Calculated properties

Negative charge carriers (e⁻) in Lu3NbO7 (P-1, No. 2) was studied in HSE06 with spin–orbit coupling, where its Seebeck coefficient α for a doping density of 1e+18/cm³ at 900 K equals -763 μV/K, its Seebeck coefficient α for a doping density of 1e+19/cm³ at 900 K equals -564 μV/K, its Seebeck coefficient α for a doping density of 1e+20/cm³ at 900 K equals -367 μV/K and its Seebeck coefficient α for a doping density of 1e+21/cm³ at 900 K equals -176 μV/K.
Within HSE06 with spin–orbit coupling, negative charge carriers (e⁻) in Ba3MoO6 (R-3, No. 148) is found to have a Seebeck coefficient α for a doping density of 1e+18/cm³ at 900 K of -754 μV/K, a Seebeck coefficient α for a doping density of 1e+19/cm³ at 900 K of -555 μV/K, a Seebeck coefficient α for a doping density of 1e+20/cm³ at 900 K of -357 μV/K and a Seebeck coefficient α for a doping density of 1e+21/cm³ at 900 K of -166 μV/K.